Formula; Symmetry; Method; Result
Hg₈S₇Se; P3m1; PET-MAD-S 1.6 (machine-learned potential); "conventional cell volume 425.3 Å³; number of formula units Z 1"
Al₅Nb₃; Pmmm; r2SCAN meta-GGA; conventional cell volume (8 atoms) 129.6 Å³
Ti6GaC5Sb; P-6m2; r2SCAN meta-GGA; "conventional cell volume 328.1 Å³; number of formula units Z 2; volume per atom 12.62 Å³"
AsCsS₂Sc₂; P3̄m1; r2SCAN meta-GGA; "conventional cell volume 145.0 Å³; number of formula units Z 1"
Heusler Cu₂ErIn; -; r2SCAN meta-GGA; "conventional cell volume 279.4 Å³; number of formula units Z 4; volume per atom 17.46 Å³"
Ca3Zn2P2H4; I4/mmm; DFT (PBE); "conventional cell volume 337.5 Å³; number of formula units Z 2"
YAB (YAl3(BO3)4); R32; HSEsol; "conventional cell volume (hexagonal axes, 60 atoms) 528.6 Å³; volume per atom 8.810 Å³"
C₅Nb₃W₃; Cm; PET-MAD-S 1.6 (machine-learned potential); "conventional cell volume (Z = 2) 251.7 Å³; volume per atom 11.44 Å³"
Hg4ZnAs2I4; I-4; r²SCAN+rVV10; "conventional cell volume 751.1 Å³; number of formula units Z 2; volume per atom 34.14 Å³"
Ag₂Cl₄Hg; I4̄2m; r²SCAN+rVV10; "conventional cell volume (Z = 2) 367.6 Å³; volume per atom 26.26 Å³"
Al₂BCNb₄; P312; MACE-MPA-0 (machine-learned potential); conventional cell volume (24 atoms) 361.9 Å³
MoNTa; P4/nmm; DFT (PBEsol); "conventional cell volume 74.60 Å³; number of formula units Z 2"
Cd₅Se₄Te; I4̄m2; DFT (PBEsol); "conventional cell volume 587.9 Å³; number of formula units Z 2"
AuNiPd₂; P4/mmm; r2SCAN meta-GGA; "conventional cell volume 58.34 Å³; number of atoms in the cell 4"
scandium(III) oxide (Sc₂O₃); C2/m; r2SCAN meta-GGA; "conventional cell volume 242.6 Å³; number of formula units Z 4"
HfSeTe; P3m1; DFT-LDA; "conventional cell volume 76.87 Å³; number of atoms in the cell 3"